Simulation summary

At the r²SCAN with HSE06 band edges level, a substitutional Pr impurity at the Al site in rhombohedral Al₄C₃ (R3̄m, no. 166) (6c site (0, 0, 0.29), most favorable growth conditions for this defect) shows a defect formation energy ΔH_D,q (q = +1, E_F = E_V) of 2.62 eV, a defect formation energy ΔH_D,q (q = 0, E_F = E_V) of 3.00 eV, a defect formation energy ΔH_D,q (q = -1, E_F = E_V) of 5.34 eV and a defect formation energy ΔH_D,q (q = -2, E_F = E_V) of 8.08 eV.